{"compound": "Cd3Hg2Se5", "space_group": "I-4m2", "method": "MACE-MPA-0+D3(BJ) (machine-learned potential)", "cell volume (20 atoms) [Å³]": 585.4}